First-principles data

When BaCaZr2O6 (Imm2) is calculated with r2SCAN+rVV10, the unit cell volume is 277.4 Å³, the number of atoms in the cell is 20 and the volume per atom is 13.87 Å³.
When Ni2CoSn (F-43m) is calculated with BEEF-vdW, the unit cell volume is 212.2 Å³ and the number of formula units Z is 4.
We ran TM on Ag4SnBi (F-43m) and found that its volume of the unit cell is 489.2 Å³ and its number of formula units Z is 4.
We ran PET-MAD-S 1.6 (machine-learned potential) on Nb3MoCN2 (Immm) and found that its unit cell volume (14 atoms) is 165.9 Å³.
When MnSn (P6/mmm) is calculated with r2SCAN, the conventional cell volume is 120.5 Å³ and the number of formula units Z is 3.
We ran SOGGA on In4Al3As6Sb (R3m) and found that its cell volume V (hexagonal axes) is 1113 Å³, its number of formula units Z is 3 and its volume per atom is 26.50 Å³.
When CeMo6S8 (R-3) is calculated with r2SCAN+rVV10, the cell volume V (hexagonal axes, 45 atoms) is 822.6 Å³ and the volume per atom is 18.28 Å³.
We ran PBEsol on Y2Ni8SiGe (Immm) and found that its unit cell volume is 320.0 Å³ and its number of formula units Z is 2.
When Sn2SiGeO8 (Pmmm) is calculated with PBEsol, the unit-cell volume is 126.2 Å³ and the number of atoms in the cell is 12.
We ran PBEsol on Co3In2S2 (R-3m) and found that its volume of the conventional unit cell (hexagonal axes) is 318.1 Å³ and its number of atoms in the cell is 21.
We ran PBE on Ag2TaNbO6 (C2) and found that its unit cell volume is 334.3 Å³, its number of formula units Z is 2 and its volume per atom is 16.71 Å³.
When Ru3PtRh2 (P3m1) is calculated with PET-OMat-S (machine-learned potential), the unit cell volume (Z = 1) is 85.21 Å³.
We ran r2SCAN on CaIn2S4 (Fd-3m) and found that its volume of the conventional unit cell is 1390 Å³ and its number of formula units Z is 8.
We ran PBEsol on Sn2TiBiO6 (Fm-3m) and found that its cell volume V (40 atoms) is 551.9 Å³.
When AgCuAl2Te4 (I-42m) is calculated with HSEsol, the unit cell volume (16 atoms) is 450.9 Å³.
We ran LDA on MgSe (Cmc21) and found that its volume of the conventional unit cell (8 atoms) is 202.6 Å³.
When LiCd5Ag6Sn4 (Fmm2) is calculated with PBE, the unit-cell volume is 1371 Å³ and the number of atoms in the cell is 64.
We ran r2SCAN+U on CuZnW2O8 (P1) and found that its unit cell volume is 132.6 Å³, its number of formula units Z is 1 and its volume per atom is 11.05 Å³.
When PtCuZnAl (F-43m) is calculated with r2SCAN, the unit cell volume (Z = 4) is 217.1 Å³.
We ran r2SCAN on YBe2 (P6/mmm) and found that its cell volume V (3 atoms) is 50.52 Å³ and its volume per atom is 16.84 Å³.
When MgTeO4 (P2/c) is calculated with PET-OMat-S+D3(BJ) (machine-learned potential), the cell volume (Z = 2) is 134.0 Å³.
We ran r2SCAN on CoBeSi (P4/nmm) and found that its cell volume (Z = 2) is 62.04 Å³.
When δ-MoN (P63mc) is calculated with PBEsol, the unit cell volume (Z = 8) is 157.2 Å³ and the volume per atom is 9.828 Å³.
When BeSO4 (F-43m) is calculated with PBE, the unit-cell volume (24 atoms) is 360.3 Å³.
When Li4Fe2WTeO12 (P1) is calculated with r2SCAN+U, the cell volume V is 194.8 Å³ and the number of atoms in the cell is 20.
We ran LDA on GaN (P63/mmc) and found that its cell volume is 61.14 Å³ and its number of atoms in the cell is 4.
When Nb20Co3Pt6Si (Pm) is calculated with r2SCAN, the unit-cell volume (Z = 1) is 494.1 Å³.
We ran AM05 on TiNiSb (F-43m) and found that its unit cell volume is 202.0 Å³ and its number of formula units Z is 4.
When La4Mg3Ga (R-3m) is calculated with HSEsol+SOC, the unit cell volume (hexagonal axes, Z = 3) is 699.3 Å³ and the volume per atom is 29.14 Å³.
We ran HSEsol on Co4Ni2AlIn5 (I4/mmm) and found that its cell volume is 330.6 Å³ and its number of formula units Z is 2.
We ran PBEsol on RuNiAl2 (P4/mmm) and found that its unit-cell volume is 50.31 Å³ and its number of formula units Z is 1.
We ran PBEsol on TaAg2In (P2/m) and found that its cell volume is 72.19 Å³ and its number of atoms in the cell is 4.